compound; symmetry; theory; result
Mg8Pt2Cu; Immm; r2SCAN; "number of 5d electrons per platinum atom in filled states 9.5; barycentre of the filled part of the Pt 5d band referenced to the Fermi energy -3.43 eV; number of 3d electrons per copper atom in filled states 9.9; barycentre of the filled part of the Cu 3d band referenced to the Fermi energy -3.02 eV"
ZnAgZr2; P4mm; r2SCAN; "number of 4d electrons per zirconium atom in filled states 3.2; barycentre of the filled part of the Zr 4d band referenced to the Fermi energy -1.51 eV; number of 4d electrons per silver atom in filled states 9.8; barycentre of the filled part of the Ag 4d band referenced to the Fermi energy -5.20 eV; number of 3d electrons per zinc atom in filled states 10; barycentre of the filled part of the Zn 3d band referenced to the Fermi energy -7.50 eV"
RuIn2BiO8; Cmmm; r2SCAN; "number of 6s electrons per bismuth atom in filled states 1.2; bismuth 6s band centre (filled states only, valence band top at zero) -9.25 eV; number of 6p electrons per bismuth atom in filled states 1.1; bismuth 6p band centre (filled states only, valence band top at zero) -4.64 eV; number of 5s electrons per indium atom in filled states 0.5; indium 5s band centre (filled states only, valence band top at zero) -5.68 eV"
FeZr6Sb2; P-62m; r2SCAN; "number of 4d electrons per zirconium atom in filled states 3.2; barycentre of the filled part of the Zr 4d band referenced to the Fermi energy -1.70 eV; number of 3d electrons per iron atom in filled states 6.7; barycentre of the filled part of the Fe 3d band referenced to the Fermi energy -2.41 eV; number of 5s electrons per antimony atom in filled states 1.5; barycentre of the filled part of the Sb 5s band referenced to the Fermi energy -10.23 eV"
Zn2NaRbP2; P-3m1; r2SCAN; "number of 4p electrons per rubidium atom in filled states 6.0; rubidium 4p band centre (filled states only, valence band top at zero) -12.14 eV; number of 3d electrons per zinc atom in filled states 10; zinc 3d band centre (filled states only, valence band top at zero) -7.14 eV; number of 3p electrons per phosphorus atom in filled states 4.8; phosphorus 3p band centre (filled states only, valence band top at zero) -2.22 eV"
Ga4AuCu; P4/mmm; r2SCAN; "number of 3d electrons per copper atom in filled states 9.6; barycentre of the filled part of the Cu 3d band referenced to the Fermi energy -4.03 eV; number of 5d electrons per gold atom in filled states 9.5; barycentre of the filled part of the Au 5d band referenced to the Fermi energy -5.73 eV; number of 4s electrons per gallium atom in filled states 1.2; barycentre of the filled part of the Ga 4s band referenced to the Fermi energy -6.45 eV"
Sn3Pt4NiSr2; P-4m2; r2SCAN; "number of 5p electrons per tin atom in filled states 3.0; barycentre of the filled part of the Sn 5p band referenced to the Fermi energy -3.39 eV"
Cs2WCl2F4; C2/m; r²SCAN+U+rVV10; "number of 2p electrons per fluorine atom in filled states 5.6; fluorine 2p band centre (filled states only, valence band top at zero) -4.62 eV"